DFT-PBEsol predicts that arsenic replacing oxygen (As(O)) (3-fold site) in Ba3WO6 (barium tungsten oxide) [C2/m, monoclinic] (1 of 24 replaced) has a calculated ε(lowest unoccupied) − ε(highest occupied) of 0.661 eV.

DFT (r2SCAN) predicts that neutral lithium at an interstitial site (Li(i)) in Mg2CoWO6 (magnesium cobalt tungsten oxide) [R3, rhombohedral] (calculated in a cell of 40 atoms) has a calculated ε(lowest unoccupied) − ε(highest occupied) of 0.122 eV.

BLYP predicts that lead replacing silver (Pb(Ag)) (site 2 of 2) in MgAg2SnTe4 (magnesium silver tin telluride) [I-4, tetragonal] (1 of 8 replaced) has a calculated ε(lowest unoccupied) − ε(highest occupied) of 0.000 eV.

DD-RSH-CAM predicts that V substituting for Al in AgAlO2 [P63/mmc] (1 in 8) has a calculated ε(lowest unoccupied) − ε(highest occupied) of 3.215 eV, a net spin magnetization integrated over the cell of 2 μ_B and a highest spin moment of any atom of 1.887 μ_B.

hybrid DFT (HSE06) gives arsenic replacing sulfur (As(S)) (site 1 of 3) in La3CrAlS7 (lanthanum chromium aluminum sulfide) [P63, hexagonal] (1 of 14 replaced) (remark: doubtful: the run may have ended in a false, metastable or unconverged electronic or spin state) a calculated ε(lowest unoccupied) − ε(highest occupied) of 0.000 eV.

DFT (LDA) predicts that phosphorus replacing selenium (P(Se)) in Pb4 S1 Se2 Te1 [Cmmm, orthorhombic] (1 of 8 replaced) has a calculated ε(lowest unoccupied) − ε(highest occupied) of 0.000 eV.

hybrid DFT (HSE06) predicts that Cl substituting for O (next to 1 Cu and 2 Mo) in CuMoO4-III [P-1] (12.5% Cl) (remark: not the ground state) has a calculated ε(lowest unoccupied) − ε(highest occupied) of 0.972 eV, a net spin magnetization integrated over the cell of 1 μ_B and a highest spin moment of any atom of 0.742 μ_B.

WC predicts that nitrogen replacing oxygen (N(O)) (2-fold site) in As2 Ca1 Ga2 O7 [R32, rhombohedral] (1 of 21 replaced) has a calculated ε(lowest unoccupied) − ε(highest occupied) of 0.545 eV.